crystal & space group & method & mass density [g/cc] & mean nearest-neighbour (NN) spacing [angstrom] & cell parameter a [angstrom] & average nearest-neighbor distance around Sr (CN = 12) [angstrom] \\
\hline
Sr2ZrPdO6 & Fm-3m & r²SCAN & 5.983 & 2.154 & 8.044 & 2.844 \\